Formula; Space group; Method; Remark; Result
Ba₆O₁₈Sc₂Te₃; Immm; r2SCAN; -; "density 6.28 g/cm³; energy above competing phases -50 meV/atom; cohesive energy 5.33 eV/atom"
N₃Ti₂V; Pnma; r2SCAN; -; "density 5.58 g/cm³; energy above competing phases 12 meV/atom; cohesive energy 6.47 eV/atom; states at Fermi level 0.28 per eV per atom"
O₆Sr₂UZn; P2₁/c; r2SCAN; -; "density 6.89 g/cm³; energy above competing phases 35 meV/atom; cohesive energy 5.77 eV/atom"
GaMnSn; P4/nmm; r2SCAN; -; "density 7.12 g/cm³; energy above competing phases 76 meV/atom; cohesive energy 3.19 eV/atom; states at Fermi level 0.44 per eV per atom"
amorphous Al62Ba38 oxynitride with 35% N; -; r2SCAN+rVV10; a learned potential made the glass; "density 4.310 g/cm³; Young's modulus 88.838 GPa; mean coordination of the cations 5.098; mean bond length 2.340 Å; formation energy -2.468 eV/atom"
MgSeTe₄Zn₄; Imm2; r2SCAN; -; "density 5.151 g/cm³; mean distance to the nearest neighbour 2.586 Å; lattice constant a 4.313 Å; lattice constant b 21.46 Å; lattice constant c 6.097 Å; mean distance from the Mg site to its 4 nearest neighbours 2.689 Å"
Ni₂SiTe₄; R-3m; r2SCAN+rVV10; -; "density 7.08 g/cm³; energy above competing phases 36 meV/atom; cohesive energy 3.73 eV/atom; states at Fermi level 0.55 per eV per atom"
Cr₂Cs₂HfInSe₈; C2/m; r2SCAN; -; "density 4.99 g/cm³; energy above competing phases 63 meV/atom; cohesive energy 3.77 eV/atom; states at Fermi level 0.36 per eV per atom"